compound & symmetry & method & result \\
\hline
Na2ScPuTe4 & P2/m & r2SCAN+rVV10 & Bader partial charge averaged over Na sites 0.85 e; Bader partial charge averaged over Sc sites 1.72 e; Bader partial charge averaged over Pu sites 1.59 e; Bader partial charge averaged over Te sites -1.26 e \\
Ca-Pt compound CaPt & P6_3/mmc & r2SCAN & Bader partial charge averaged over Ca sites 1.38 e; Bader partial charge averaged over Pt sites -1.38 e \\
Y-Mg-Ag compound YMg8Ag4 & I4/mmm & r2SCAN & Bader partial charge averaged over Y sites 1.41 e; Bader partial charge averaged over Mg sites 1.16 e; Bader partial charge averaged over Ag sites -2.67 e \\
strontium cobalt iron oxide Sr2CoFeO6 & I4/mmm & r2SCAN+U & Bader partial charge averaged over Sr sites 1.64 e; Bader partial charge averaged over Co sites 1.75 e; Bader partial charge averaged over Fe sites 1.96 e; Bader partial charge averaged over O sites -1.16 e \\
C5H5BF4KNO & Pbcm & r2SCAN+rVV10 & Bader partial charge averaged over K sites 0.91 e; Bader partial charge averaged over B sites 2.40 e; Bader partial charge averaged over C sites 0.21 e; Bader partial charge averaged over O sites -1.26 e; Bader partial charge averaged over N sites -1.34 e; Bader partial charge averaged over H sites 0.30 e \\
potassium nickel indium fluoride KNiInF6 & P-31c & r2SCAN+U & Bader partial charge averaged over K sites 0.92 e; Bader partial charge averaged over Ni sites 1.49 e; Bader partial charge averaged over In sites 2.18 e; Bader partial charge averaged over F sites -0.76 e \\
calcium nickel silver germanide CaNiAgGe2 & I-4m2 & r2SCAN & Bader partial charge averaged over Ca sites 1.42 e; Bader partial charge averaged over Ni sites -0.21 e; Bader partial charge averaged over Ag sites -0.37 e; Bader partial charge averaged over Ge sites -0.42 e \\
Hf-Ta-Al compound Hf2TaAl & P4/mmm & r2SCAN & Bader partial charge averaged over Hf sites 0.82 e; Bader partial charge averaged over Ta sites -0.83 e; Bader partial charge averaged over Al sites -0.82 e \\